Within DFT (r2SCAN), Mg3Pd12Te (P4/mmm) is found to have a L* of 82, an a* coordinate in CIELAB color space of 0.00, a color parameter b* of 0.00 and a C*ab of 0.00.
Within r2SCAN with HSE06 band edges, Cl on S's site in SrMg2S3 (P-3m1) (site 1b at 0 0 0.5, in the growth that favours it most) is found to have an E_f(q = +1, EF = E_VBM) of -2.30 eV and an E_f(q = 0, EF = E_VBM) of 1.20 eV.
InScO3 (R3c) was studied in DD-r2SCANH, where its calculated smallest valence-to-conduction band gap at the same k-point equals 5.165 eV.
Within r2SCAN and PBEsol+U, NiFeSe4 (P21/c) is found to have an electronic contribution to the dielectric constant of 16.0, an ionic dielectric constant ε_ion of 1.79, a RI of 4.00, a birefringence δ of 0.159, a below-bandgap Fresnel reflectance of 0.360 and an αel of 20.5 Å³ per formula unit.
Within DFT (r2SCAN), LaAgInGa2 (I-4m2) is found to have an In 5s PDOS per atom integrated over occupied states of 1.0, an occupied In 5s band centre relative to EF of -6.40 eV, an In 5p PDOS per atom integrated over occupied states of 2.1, an occupied In 5p band centre relative to EF of -3.50 eV, a Ga 4s PDOS per atom integrated over occupied states of 1.1 and an occupied Ga 4s band centre relative to EF of -6.93 eV.
Within hybrid DFT (HSE06), LaAgZnF6 (P42nm) is found to have a calculated minimum vertical gap between the valence and conduction bands of 4.78 eV and a calculated E_gap with SO coupling of 4.59 eV.
ScPt3(100) grown on RuSb2(010), coincidence cell 2 was studied in r2SCAN+rVV10 (remark: this method failed a lab check: work of separation), where its work per unit area to separate the interface into two free surfaces equals 2.45 J/m2.
Within PET-OMat-S (machine-learned potential), the (100) CaLa2ThN4 surface (I4/mmm) (5.1 Å film) is found to have an E_surf of 0.52 J/m2.
Within r2SCAN+rVV10, ordered BaAg2Sb1.5As0.5 (P-4m2) is found to have a σ_abs/V for a small spherical nanoparticle in water at λ = 400–700 nm of 13 μm²/μm³ and a σ_abs/V for a small spherical nanoparticle in water at λ = 700–1350 nm of 13 μm²/μm³.
Within r2SCAN+rVV10, ordered Cs2.5Li0.5As (P63/mmc) is found to have a mean Cs Bader volume of 42.6 Å³, a mean Li Bader volume of 4.6 Å³ and a mean As Bader volume of 58.9 Å³.
KPaTe2Cl (P21/m) was studied in r2SCAN+rVV10, where its hull distance equals 38 meV per atom, its atomization energy per atom equals 4.32 eV atom⁻¹, its volumetric mass density equals 5.01 g cm⁻³ and its E_form (SOC) equals -1.501 eV atom⁻¹.
Within r2SCAN+rVV10, the (101) surface of Ba8Bi4OF2 (I4/mmm) (ending in half a plane of BaO over Ba, from the bulk band edges) is found to have a surface electron affinity of 1.93 eV.
Within r2SCAN+rVV10, CuMnIn2Te4 (I-42m) is found to have an EFG tensor eigenvalue Vzz for Cu of 0.06 ×10²¹ V/m², an EFG asymmetry parameter η at the Cu site of 0.00, a magnitude of CQ(Cu) of 0.319 MHz, a highest-frequency Cu NQR line of 0.159 MHz, an EFG tensor eigenvalue Vzz for Mn of 2.69 ×10²¹ V/m² and an EFG asymmetry parameter η at the Mn site of 0.00.
Ba2ZnSbN (P21/m) was studied in r2SCAN+rVV10, where its hull distance equals 0.0 meV per atom, its atomization energy per atom equals 3.67 eV atom⁻¹, its volumetric mass density equals 5.59 g cm⁻³ and its E_form (SOC) equals -0.927 eV atom⁻¹.
Na4TlCl5 (Immm) was studied in r2SCAN+rVV10, where its electron density-of-states effective mass equals 2.0 mₑ, its Nc at room temperature equals 6.9e+19 cm^-3, its energy separation to the next conduction band equals 1.37 eV, its hole effective mass equals 0.70 mₑ, its DOS effective mass m*_DOS (holes) equals 5.2 mₑ and its effective valence band density of states (300 K) equals 2.9e+20 cm^-3.
Within r2SCAN+rVV10, ordered KBiSe0.5S1.5 (P1) is found to have a formation energy from the elements of -0.89 eV atom⁻¹.
MnIr2Cu (P4/nmm) was studied in DFT (r2SCAN), where its volumetric mass density equals 15.82 g cm⁻³, its energy relative to competing phases equals 75 meV per atom, its atomization energy per atom equals 5.50 eV atom⁻¹ and its density of states at the Fermi level equals 0.65 per eV per atom.
PrCuPb (P63/mmc) was studied in hybrid DFT (HSE06), where its Seebeck tensor component Saa at room temperature without doping equals -7 uV/K, its Seebeck tensor component Saa at 600 K without doping equals -16 uV/K, its Seebeck tensor component Saa at 900 K without doping equals -22 uV/K, its intrinsic c-axis thermopower at room temperature equals 7 uV/K, its intrinsic c-axis thermopower at 600 K equals 6 uV/K and its intrinsic c-axis thermopower at 900 K equals -1 uV/K.
orthorhombic-I ZrO2 (Pbca) was studied in r2SCAN shifted to the HSE06 gap, where its photon energy hν at the 1 per micron onset of direct absorption equals 5.62 eV, its calculated absorption onset relative to the band gap equals 0.24 eV, its photon energy hν at the 10 per micron onset of direct absorption equals 6.14 eV, its linear absorption coefficient (direct transitions, 589 nm) equals 0.00 per μm and its ideal PCE at 0.5 μm absorber thickness (direct transitions only) equals 0.0 %.
Within DFT (r2SCAN), Ta14NbSn (Cmmm) is found to have a Ta 5d partial density of states at the Fermi level per eV per Ta atom of 1.00, a Nb 4d partial density of states at the Fermi level per eV per Nb atom of 0.85, a Sn 5s partial density of states at the Fermi level per eV per Sn atom of 0.046 and a Sn 5p partial density of states at the Fermi level per eV per Sn atom of 0.24.
Mn3(PO4)2 (P21/c) was studied in r2SCAN+U shifted to the HSE06 gap, where its principal index of refraction at λ = 589 nm with vibration direction 61° from c equals 1.63, its refractive index along the b axis at 589 nm equals 1.66 and its index of refraction at 589 nm along a principal axis tilted 29° from a equals 1.66.
Within DFT (r2SCAN), Y3O4Br (P4/mmm) is found to have a calculated energy gap of 2.15 eV.
Within DFT (r2SCAN), TiTaInC (P-3m1) is found to have an ε′(633 nm) of 4.3 and an imaginary part of the dielectric function at 633 nm of 18.
Ca2MnIr4Ge3 (P-4m2) was studied in DFT (r2SCAN) (remark: metallic, and in good metals electrons carry most of the heat), where its ratio of bulk to shear moduli (K/G) equals 2.86, its longitudinal acoustic velocity equals 4.52 km s⁻¹, its transverse sound velocity equals 2.21 km s⁻¹, its mean sound velocity vm equals 2.48 km s⁻¹, its Debye temperature θD equals 282 K and its minimum phonon thermal conductivity equals 0.73 W/(m·K).